First-principles data

r2SCAN+rVV10 predicts that C14H30N8O4Pt (space group P-1) has a bulk over shear modulus of 2.21, a longitudinal sound speed of 3.72 km/s, a transverse sound speed of 1.98 km/s, a mean sound speed of 2.21 km/s, a Debye temperature of 330 K and a minimum lattice thermal conductivity of 1.1 W/(m K).
r²SCAN predicts that La$_{2}$IrCu (space group Amm2) has an elastic constant (C11) of 93.9 GPa, an elastic constant (C12) of 60.3 GPa, an elastic constant (C13) of 68.4 GPa, an elastic constant (C22) of 100 GPa, an elastic constant (C23) of 58.2 GPa and an elastic constant (C33) of 87.1 GPa.
r²SCAN predicts that KMo$_{4}$O$_{6}$ (space group P4/mbm) (ISPIN = 1) has a volume of 12.2 Å³ per atom.
r2SCAN+rVV10 gives CuP$_{4}$Se$_{3}$Cl (space group P2$_{1}$/c) a calculated band gap of 1.67 eV.
HSE06 predicts that In replacing Cd (InCd) in cadmium telluride has a transition level above valence band (+1/0) of 1.56 eV and a transition level below conduction band (+1/0) of 0.01 eV. Measurements on CdTe (F-43m) find a defect level below the conduction band of 14.5 meV, or 0.0145 eV (for In, donor) and a defect level below the conduction band of 14 meV (for In, donor, Cd site).
r²SCAN gives Sc$_{6}$OsZn$_{5}$ (space group Cmmm) a resistivity times mean free path along worst axis of 19.0 ×10⁻¹⁶ Ω m².
PET-OMAD-S (machine-learned potential) gives BaSrFe4P4 (space group Cmmm) a transverse speed of sound in a polycrystal of 3.182 km/s and an elastic Debye temperature of 411.7 K.
r²SCAN predicts that Pd$_{13}$Cu$_{2}$ (space group P-1) has an elastic constant (C44) of 47.1 GPa, an elastic constant (C55) of 58.9 GPa, an elastic constant (C66) of 46.8 GPa, an elastic constant (C14) of -1.0 GPa, an elastic constant (C15) of 2.9 GPa and an elastic constant (C16) of -21.3 GPa.
r²SCAN gives Li$_{4}$RuH$_{6}$ (space group R-3c) a bulk modulus of 29 GPa.
r2SCAN with HSE06 band edges predicts that N on S's site in BaBiBS4 (space group C2/m) (site 8j at 0.14 0.25 0.57) (remark: further charges may be stable) has a zero phonon line (electron capture at charge 0) of 1.98 eV, a relaxation energy (electron capture at charge 0) of 1.02 eV, a mean phonon energy (electron capture at charge 0) of 47 meV, a classical barrier to nonradiative capture (electron capture at charge 0) of 0.23 eV, an emission peak if radiative (electron capture at charge 0) of 0.96 eV and an emission width at 300 K (electron capture at charge 0) of 0.61 eV.
r2SCAN+rVV10 predicts that C$_{14}$H$_{14}$Zr (space group Cc) has an electrons per atom (filled shells, Zr 4d) of 2.6, a band centre from the valence band top (filled shells, Zr 4d) of -2.09 eV, an electrons per atom (filled shells, C 2p) of 3.1, a band centre from the valence band top (filled shells, C 2p) of -5.24 eV, an electrons per atom (filled shells, H 1s) of 0.7 and a band centre from the valence band top (filled shells, H 1s) of -6.52 eV.
HSE03 predicts that Ga$_{4}$BNP$_{4}$ (space group Cm) has a calculated band gap of 1.01 eV.
r²SCAN gives the (01-12) surface of Zr3Ru4Sb (space group R-3m) (ending in half a plane of Zr over 2 Ru) a work function of 3.01 eV.
r²SCAN gives Ca2Ni3CuSn4 (space group P-4m2) an interband ε2 (0.5 eV) of 75, an interband ε2 (0.75 eV) of 35, an interband ε2 (1 eV) of 26, an interband ε2 (1.25 eV) of 16, an interband ε2 (1.5 eV) of 15 and an interband ε2 (2 eV) of 9.6.
r²SCAN gives pyrochlore praseodymium stannate an electrons per atom (filled shells, Pr 5d) of 1.2, a band centre from the valence band top (filled shells, Pr 5d) of -2.20 eV, an electrons per atom (filled shells, Sn 5s) of 0.7, a band centre from the valence band top (filled shells, Sn 5s) of -5.92 eV, an electrons per atom (filled shells, Sn 5p) of 0.9 and a band centre from the valence band top (filled shells, Sn 5p) of -3.30 eV.
r²SCAN gives MgAl$_{2}$GeN$_{4}$ (space group I-42m) a bulk over shear modulus of 1.72, a longitudinal sound speed of 9.27 km/s, a transverse sound speed of 5.30 km/s, a mean sound speed of 5.89 km/s, a Debye temperature of 787 K and a minimum lattice thermal conductivity of 2.2 W/(m K).
r2SCAN+rVV10 gives a Cu$_{3}$Ge(100)/K$_{2}$Se(111) stack a shortest distance across of 3.15 Å and an interface dipole of 2.11 eV.
r2SCAN with independent particles and HSE06's gap predicts that AgIn$_{2}$AsTe$_{2}$ (space group Cc) has a spread of the onset of absorption between polarisations of 0.16 eV, an electronic permittivity by independent particles of 10.18, a limiting solar efficiency of a film 500 nm thick of 23.1 % and an absorption coefficient at 589 nm of 15.90 per μm.
r²SCAN gives Rb$_{2}$PtSe$_{2}$ (space group Immm) a lattice constant a of 3.796 Å, a lattice constant b of 7.641 Å, a lattice constant c of 10.17 Å, a density of 5.897 g/cm³, a mean distance to the nearest neighbour of 2.892 Å and a mean distance from Pt to its 4 nearest neighbours of 2.498 Å.
r²SCAN gives CsNaTe (space group P4/nmm) a formation energy of -1.24 eV per atom.
HSE06 + SOC predicts that hole transport in BaAl$_{2}$(P$_{2}$O$_{7}$)$_{2}$ (space group P-1) has a Seebeck coefficient at 600 K (doping 1e+18 per cm³) of 781 μV/K, a Seebeck coefficient at 600 K (doping 1e+19 per cm³) of 582 μV/K, a Seebeck coefficient at 600 K (doping 1e+20 per cm³) of 384 μV/K and a Seebeck coefficient at 600 K (doping 1e+21 per cm³) of 186 μV/K.
r²SCAN predicts that Cs2KTlPb2(CO3)2AtF3 (space group P-6m2) has a net magnetic moment of 0.00 μB per atom.
r2SCAN+rVV10 shifted to the HSE06 gap predicts that LiUI$_{6}$ (space group P-31m) has a refractive index at 589 nm (across c) of 2.62 and a refractive index at 589 nm (along c) of 2.97.
r2SCAN+rVV10 with HSE06 band edges predicts that Te replacing I (TeI) in α-beryllium iodide (at the chemical potentials of the host's decomposition phases) has a formation energy with Fermi level at valence band top (charge +1) of 0.77 eV, a formation energy with Fermi level at valence band top (charge 0) of 1.50 eV and a formation energy with Fermi level at valence band top (charge -1) of 3.67 eV.
r²SCAN predicts that RhPt$_{6}$Zn (space group P4/mmm) has a net magnetic moment of 0.33 μB per atom.
HSE06 + SOC gives conduction electrons in GaSnO(BO$_{3}$) (space group Pnma) a Seebeck coefficient at 600 K (doping 1e+18 per cm³) of -730 μV/K, a Seebeck coefficient at 600 K (doping 1e+19 per cm³) of -531 μV/K, a Seebeck coefficient at 600 K (doping 1e+20 per cm³) of -333 μV/K and a Seebeck coefficient at 600 K (doping 1e+21 per cm³) of -136 μV/K.
r²SCAN gives the Sn 3d core level of Ni20Sn3B6 (space group Fm-3m) (reference: white tin, in space group 141) a binding energy from the Fermi level of 485.17 eV, a binding energy shift of 0.27 eV, an initial state part of the shift of -0.01 eV and a screening part of the shift of 0.28 eV.
r²SCAN gives Ca$_{2}$PdZn$_{3}$Al$_{4}$ (space group P-4m2) a volume of 19.1 Å³ per atom.
r²SCAN gives Ag$_{3}$NbO$_{4}$ (space group Pmn2$_{1}$) a distance to the next valence band of 0.00 eV.
HSE06 gives MnAmTeO$_{6}$ (space group C2/c) a sizes of the largest moments within atomic spheres (Am) of 5.41 μB and a sizes of the largest moments within atomic spheres (Mn) of 3.37 μB.
r²SCAN predicts that V$_{2}$C on an AlN(10-10) substrate has an interface energy of 2.82 J/m².
HSE06 predicts that CoRhTiSe$_{4}$ (space group Cm) has a calculated band gap of 0.62 eV.